DFT results

Task: estimate the r²SCAN result for Nb2O5Zr (space group P-1).
Answer: unit-cell volume 816.6 Å³ and number of formula units Z 8

Task: estimate the GGA-PBEsol result for CaSe3Zr (space group Pnma).
Answer: unit-cell volume 478.6 Å³ and number of formula units Z 4

Task: estimate the SevenNet-0 (machine-learned potential) result for Al5As4InPSb (space group Cm).
Answer: unit-cell volume (Z = 2) 596.1 Å³

Q: What does r²SCAN give for Cs2HgSn (space group Cmcm)?
A: The unit-cell volume (Z = 4) is 746.7 Å³.

Task: estimate the r²SCAN result for BaN2O3P2 (space group Pmn2_1).
Answer: unit-cell volume (16 atoms) 235.5 Å³ and volume per atom 14.72 Å³

Q: What does r²SCAN give for Ni5PdPt4 (space group P4/mmm)?
A: The unit-cell volume is 130.7 Å³, the number of formula units Z is 1 and the volume per atom is 13.07 Å³.

Task: estimate the MACE-MPA-0 (machine-learned potential) result for AlCCr2 MAX phase (space group P6_3/mmc).
Answer: unit-cell volume (Z = 2) 88.64 Å³

Q: What does vdW-DF-cx give for Ni2Si2Y (space group I4/mmm)?
A: The unit-cell volume is 147.4 Å³ and the number of atoms in the cell is 10.

Q: What does r2SCAN+rVV10 give for CI3La3O2 (space group C2/m)?
A: The unit-cell volume is 977.4 Å³, the number of atoms in the cell is 36 and the volume per atom is 27.15 Å³.

Q: What does r²SCAN give for CoFe3Ni12 (space group Amm2)?
A: The unit-cell volume is 345.2 Å³ and the number of atoms in the cell is 32.

Q: What does GGA-PBEsol give for CaGeMg (space group P4/nmm)?
A: The unit-cell volume (6 atoms) is 139.1 Å³.

Task: estimate the r²SCAN result for SmAgGa3 (space group I-4m2).
Answer: unit-cell volume 201.2 Å³ and number of formula units Z 2